First-principles data

La₃Pd₃Al₈ (space group #12) was studied in DFT-r2SCAN, where its energy above hull equals 82 meV/atom, its cohesive energy equals 4.45 eV/atom, its states at Fermi level equals 0.41 per eV per atom, its unenhanced Sommerfeld coefficient equals 13.6 mJ/(mol K²) and its density equals 5.66 g/cm³.

BaSrLa₂Ti₄O₁₂ (space group #139) was studied in PBEsol+DMFT, where its electronic heat capacity coefficient γ equals 21.74 mJ/(mol K²).

Sr5Ca (space group Pmmn) was studied in DFT-r2SCAN, where its energy above hull equals 16 meV/atom, its cohesive energy equals 1.83 eV/atom, its states at Fermi level equals 0.87 per eV per atom, its unenhanced Sommerfeld coefficient equals 12.30 mJ/(mol K²) and its density equals 2.43 g/cm³.

CaNi₂P₄ (space group #139) was studied in DFT-r2SCAN, where its energy above hull equals 40 meV/atom, its cohesive energy equals 4.25 eV/atom, its states at Fermi level equals 0.25 per eV per atom, its unenhanced Sommerfeld coefficient equals 4.13 mJ/(mol K²) and its density equals 4.09 g/cm³.

Within DFT-r2SCAN, CeRh₂Si (space group #63) is found to have an energy above hull of 0.0 meV/atom, a cohesive energy of 5.94 eV/atom, a states at Fermi level of 0.98 per eV per atom, an unenhanced Sommerfeld coefficient of 9.24 mJ/(mol K²) and a density of 8.51 g/cm³.

Within DFT-r2SCAN, MoRu₃ (space group #59) is found to have an energy above hull of 15 meV/atom, a cohesive energy of 6.17 eV/atom, a states at Fermi level of 0.98 per eV per atom, an unenhanced Sommerfeld coefficient of 9.24 mJ/(mol K²) and a density of 11.85 g/cm³.

Within PBEsol+DMFT, VSCl (space group #12) (uniaxially strained by -1.6% along [010]) is found to have an electronic heat capacity coefficient γ of 11.838 mJ/(mol K²).

ZrAl2B6 (space group P6/mmm) was studied in DFT-r2SCAN, where its energy above hull equals 95 meV/atom, its cohesive energy equals 5.86 eV/atom, its states at Fermi level equals 0.16 per eV per atom, its unenhanced Sommerfeld coefficient equals 3.33 mJ/(mol K²) and its density equals 4.23 g/cm³.

Within r2SCAN+rVV10, Ag₂AuGeSe₄ (space group #82) is found to have an energy above hull of 92 meV/atom, a cohesive energy of 3.23 eV/atom, a states at Fermi level of 0.76 per eV per atom, an unenhanced Sommerfeld coefficient of 14.24 mJ/(mol K²), a density of 6.63 g/cm³ and a formation energy with spin-orbit coupling of -0.101 eV/atom.

Within r2SCAN+U, NiIrTeO₆ (space group #163) is found to have a vibrational entropy (50 K) of 9.0 J/(mol K), a vibrational entropy (100 K) of 36.9 J/(mol K), a vibrational entropy (200 K) of 101.7 J/(mol K), a vibrational entropy (298 K) of 161.1 J/(mol K), a vibrational entropy (600 K) of 294.3 J/(mol K) and a vibrational entropy (1000 K) of 403.2 J/(mol K).

Within r2SCAN+rVV10, Ca₄MgN (space group #63) is found to have an energy above hull of 37 meV/atom, a cohesive energy of 3.04 eV/atom, a states at Fermi level of 0.43 per eV per atom, an unenhanced Sommerfeld coefficient of 6.06 mJ/(mol K²) and a density of 1.95 g/cm³.

La₃Ru (space group #62) was studied in DFT-r2SCAN, where its vibrational entropy (50 K) equals 49.2 J/(mol K), its vibrational entropy (100 K) equals 104.8 J/(mol K), its vibrational entropy (200 K) equals 169.6 J/(mol K), its vibrational entropy (298 K) equals 208.8 J/(mol K), its vibrational entropy (600 K) equals 278.0 J/(mol K) and its vibrational entropy (1000 K) equals 328.8 J/(mol K).

Within DFT-r2SCAN, Ca2Au2Sn (space group C2/c) is found to have an energy above hull of 30 meV/atom, a cohesive energy of 3.65 eV/atom, a states at Fermi level of 0.29 per eV per atom, an unenhanced Sommerfeld coefficient of 3.35 mJ/(mol K²), a density of 8.12 g/cm³ and a formation energy with spin-orbit coupling of -0.806 eV/atom.

Within DFT-r2SCAN, SrRhIrSn₂ (space group #129) is found to have an energy above hull of 30 meV/atom, a cohesive energy of 4.76 eV/atom, a states at Fermi level of 0.47 per eV per atom, an unenhanced Sommerfeld coefficient of 5.50 mJ/(mol K²), a density of 9.31 g/cm³ and a formation energy with spin-orbit coupling of -0.575 eV/atom.

Within PBEsol+DMFT, RuSe4 (space group C2/m) is found to have an electronic heat capacity coefficient γ of 3.035 mJ/(mol K²).

Within r2SCAN+rVV10, TlSmS2 (space group R-3m) is found to have a vibrational entropy (50 K) of 32.0 J/(mol K), a vibrational entropy (100 K) of 70.0 J/(mol K), a vibrational entropy (200 K) of 125.6 J/(mol K), a vibrational entropy (298 K) of 162.8 J/(mol K), a vibrational entropy (600 K) of 230.4 J/(mol K) and a vibrational entropy (1000 K) of 281.2 J/(mol K).

Within r2SCAN+rVV10, SiBiP (space group P3m1) is found to have an energy above hull of 46 meV/atom, a cohesive energy of 3.71 eV/atom, a states at Fermi level of 0.15 per eV per atom, an unenhanced Sommerfeld coefficient of 1.05 mJ/(mol K²), a density of 5.99 g/cm³ and a formation energy with spin-orbit coupling of -0.057 eV/atom.

Within DFT-r2SCAN, La₂MgPd₄Sb₃ (space group #115) is found to have an energy above hull of 31 meV/atom, a cohesive energy of 4.34 eV/atom, a states at Fermi level of 0.48 per eV per atom, an unenhanced Sommerfeld coefficient of 11.3 mJ/(mol K²), a density of 8.12 g/cm³ and a formation energy with spin-orbit coupling of -0.978 eV/atom.

ZrF₄ (space group #14) was studied in DFT-r2SCAN, where its isochoric heat capacity (50 K) equals 12.5 J/(mol K), its isochoric heat capacity (100 K) equals 42.5 J/(mol K), its isochoric heat capacity (200 K) equals 84.0 J/(mol K), its isochoric heat capacity (298 K) equals 102.5 J/(mol K), its isochoric heat capacity (600 K) equals 118.5 J/(mol K) and its isochoric heat capacity (1000 K) equals 122.5 J/(mol K). As measured, ZrF4 (monoclinic, C2/c) has a heat capacity of 103.7 J/(mol K) (298 K).

Within PET-MAD, harmonic, at constant volume, on a structure that the potential relaxed and DFT didn't, MoSbO₅ (space group #7) is found to have a harmonic heat capacity at 298 K by a learned potential of 130.9 J/(mol K).

RhIr₃Ge₄ (space group #6) was studied in DFT-r2SCAN, where its energy above hull equals 0.0 meV/atom, its cohesive energy equals 5.69 eV/atom, its states at Fermi level equals 0.49 per eV per atom, its unenhanced Sommerfeld coefficient equals 9.36 mJ/(mol K²), its density equals 12.98 g/cm³ and its formation energy with spin-orbit coupling equals -0.377 eV/atom.

Within DFT-r2SCAN, Hf₃MoB₄ (space group #6) is found to have an energy above hull of 62 meV/atom, a cohesive energy of 6.96 eV/atom, a states at Fermi level of 0.34 per eV per atom, an unenhanced Sommerfeld coefficient of 6.40 mJ/(mol K²), a density of 11.54 g/cm³ and a formation energy with spin-orbit coupling of -0.775 eV/atom.

Within PBEsol+DMFT, LaFeSi₃ (space group #107) is found to have an electronic heat capacity coefficient γ of 5.950 mJ/(mol K²).

Mn₅CrO₈ (space group #12) was studied in r2SCAN+U, where its isochoric heat capacity (50 K) equals 27 J/(mol K), its isochoric heat capacity (100 K) equals 94 J/(mol K), its isochoric heat capacity (200 K) equals 207 J/(mol K), its isochoric heat capacity (298 K) equals 267 J/(mol K), its isochoric heat capacity (600 K) equals 325 J/(mol K) and its isochoric heat capacity (1000 K) equals 340 J/(mol K).

Ba4MnTiO8 (space group Cmmm) was studied in harmonic phonons (r2SCAN+U, with PBEsol+U's Born charges), where its ratio of the lowest phonon gap's upper edge to its lower (1 if there is no gap) by r2SCAN+U equals 1.03, its zero-point energy by r2SCAN+U equals 52.7 meV per atom, its vibrational entropy at 298 K by r2SCAN+U equals 333 J/(mol K) and its harmonic heat capacity at 298 K by r2SCAN+U equals 293 J/(mol K).

Within DFT-r2SCAN, LaAuGa₃ (space group #63) is found to have an energy above hull of 0.0 meV/atom, a cohesive energy of 3.90 eV/atom, a states at Fermi level of 0.36 per eV per atom, an unenhanced Sommerfeld coefficient of 4.25 mJ/(mol K²), a density of 8.83 g/cm³ and a formation energy with spin-orbit coupling of -0.740 eV/atom.

CoPd₂Al₃ (space group #123) was studied in DFT-r2SCAN, where its energy above hull equals 40 meV/atom, its cohesive energy equals 4.71 eV/atom, its states at Fermi level equals 0.33 per eV per atom, its unenhanced Sommerfeld coefficient equals 4.62 mJ/(mol K²) and its density equals 7.32 g/cm³.

BaCuSb (space group #187) was studied in DFT-r2SCAN, where its lowest optical phonon at the zone centre (negative if imaginary) equals 86.82 cm⁻¹, its mean linear thermal expansion coefficient at 300 K equals 12.10 10⁻⁶/K, its thermal expansion coefficient across the c axis at 300 K equals 12.96 10⁻⁶/K, its thermal expansion coefficient along the c axis at 300 K equals 10.37 10⁻⁶/K, its mean Grüneisen parameter at 300 K equals 1.508 and its heat capacity at constant pressure at 300 K equals 74.31 J/(mol K).

Ta₃Ga₂ (space group #127) was studied in DFT-r2SCAN, where its energy above hull equals 0.0 meV/atom, its cohesive energy equals 6.27 eV/atom, its states at Fermi level equals 0.29 per eV per atom, its unenhanced Sommerfeld coefficient equals 3.45 mJ/(mol K²), its density equals 13.8 g/cm³ and its formation energy with spin-orbit coupling equals -0.372 eV/atom.

ErCoC (space group #131) (uniaxially strained by +1.6% along [100]) was studied in PBEsol+DMFT, where its electronic heat capacity coefficient γ equals 15.243 mJ/(mol K²).

Pd2SnTe (space group P21/c) was studied in DFT-r2SCAN, where its energy above hull equals 8 meV/atom, its cohesive energy equals 3.88 eV/atom, its states at Fermi level equals 0.33 per eV per atom, its unenhanced Sommerfeld coefficient equals 3.12 mJ/(mol K²), its density equals 8.98 g/cm³ and its formation energy with spin-orbit coupling equals -0.443 eV/atom.

AgInSnS₄ (space group #74) was studied in DFT-r2SCAN, where its isochoric heat capacity (50 K) equals 49.7 J/(mol K), its isochoric heat capacity (100 K) equals 100.1 J/(mol K), its isochoric heat capacity (200 K) equals 146.3 J/(mol K), its isochoric heat capacity (298 K) equals 161.0 J/(mol K), its isochoric heat capacity (600 K) equals 170.8 J/(mol K) and its isochoric heat capacity (1000 K) equals 173.6 J/(mol K).